Computed values

[rev-vdW-DF2] CF₄ (tetrafluoromethane) (Fdd2) (remark: doubtful): conventional cell volume (Z = 8) = 523.2 Å³